{"compound": "VMo3Rh6", "space_group": "P21/m", "method": "r²SCAN", "electrons per atom (filled shells, V 3d)": 3.8, "band centre from the Fermi level (filled shells, V 3d) [eV]": -1.92, "electrons per atom (filled shells, Mo 4d)": 5.1, "band centre from the Fermi level (filled shells, Mo 4d) [eV]": -2.79, "electrons per atom (filled shells, Rh 4d)": 8.2, "band centre from the Fermi level (filled shells, Rh 4d) [eV]": -3.20}
{"compound": "Sr2Ga", "space_group": "Pnma", "method": "r2SCAN+rVV10", "magnetic moment [μB per atom]": 0.00}
{"compound": "RbCdCO3F", "space_group": "No. 187", "method": "r2SCAN+D3(BJ)", "remark": "doubtful: it includes the strain energy of another functional's geometry", "formation energy [eV per atom]": -1.92}
{"compound": "BaPbF6", "space_group": "No. 148", "system": "interstitial H atom, optimal growth conditions for forming the defect", "method": "r2SCAN with HSE06 band edges", "formation energy with Fermi level in mid gap [eV]": 0.15}
{"compound": "β-KSiH3", "method": "HSE06", "calculated least direct gap [eV]": 3.24}
{"compound": "Sc5Ag2", "space_group": "Ibam", "method": "r²SCAN", "nearest neighbours (Sc–Ag) [Å]": 2.70}
{"compound": "Ra2Mn2OSe2F2", "space_group": "No. 139", "method": "r²SCAN", "distance to the next valence band of its spin [eV]": 1.03}
{"compound": "C6H10Cl2CuN14", "space_group": "No. 14", "method": "r2SCAN+rVV10", "site moments (Cu) [μB]": 0.62, "site moments (Cl) [μB]": 0.10}